At the r2SCAN level, the (10-10) surface of BaSn3O4 in P-62c (ending in Sn over 2 O, from the bulk band edges) shows a surface ionization energy of 5.15 eV.
According to r2SCAN, tetragonal ReAlGe in I4mm has a net moment of 0.00 μB per atom.
At the LDA level, monoclinic CoPtCu10 in C2/m (at 3 GPa) shows a density of states within about 0.4 eV of the Fermi level of 0.596 states/eV per atom, a spin polarisation near the Fermi level of -41.43 % and a largest spin moment on one atom of 1.135 μB.
At the a dielectric-dependent hybrid + SOC level, the LaScO3–BaTi0.25Ge0.75O3 heterointerface on a (001) BaTi0.25Ge0.75O3 substrate (remark: this method failed a lab check: barrier for electrons) shows an electron barrier from the first layer into the second of -3.161 eV.
According to r2SCAN, tetragonal CaIrGa5 in P4/mmm has a mean Bader basin volume (Ca) of 12.5 Å³, a mean Bader basin volume (Ir) of 23.1 Å³ and a mean Bader basin volume (Ga) of 18.4 Å³.
According to r2SCAN, MgCdS2 in P-4m2 has an electron Frohlich coupling of 0.790, an electron polaron binding of 33 meV, an electron polaron mass of 0.28 m_e, a hole Frohlich coupling of 1.72, a hole polaron binding of 74 meV and a mean longitudinal polar phonon of 42 meV.
According to r2SCAN+U, Ca2NiCoSi4O12 in C2 has a Neel temperature of 12 K, a mean field temperature of 19 K, a Curie Weiss temperature of 5.8 K, a magnon bandwidth of 6.9 meV, a fastest magnon speed of 0.97 km/s and a slowest magnon speed of 0.81 km/s.
According to r2SCANh, triclinic Cu3RuO4 in P-1 has an energy of formation of -0.83 eV per atom.
According to r2SCAN, tetragonal BaPb2IF5 in P4/nmm has a rms displacement at 298 K (Ba, c) of 0.110 Å, a rms displacement at 298 K (Ba, perpendicular to c) of 0.125 Å, a rms displacement at 298 K (Pb, c) of 0.115 Å, a rms displacement at 298 K (Pb, perpendicular to c) of 0.108 Å, a rms displacement at 298 K (I, c) of 0.152 Å and a rms displacement at 298 K (I, perpendicular to c) of 0.135 Å.
According to r2SCAN with HSE06's shift, amorphous aluminum magnesium oxide (Mg/(Al+Mg) = 0.41) (remark: a learned potential made the glass) has a calculated Tauc gap of 4.986 eV and a refractive index at 633 nm of 1.665.
According to r2SCAN+rVV10, monoclinic Bi3InSn2Se8 in C2/m has an energy above hull of 8 meV/atom, a cohesive energy of 3.26 eV/atom, a density of 6.76 g/cm³ and a formation energy with spin-orbit coupling of -0.425 eV/atom. Experimentally, it has a density of 6.954 g/cm³ (monoclinic, calculated from X-ray cell).
According to r2SCAN, tetragonal YNiRhGa2 in P4/nmm has a width of hyperbolic range of 0.00 eV and a mean interband ε2 from 800 to 2500 nm of 35.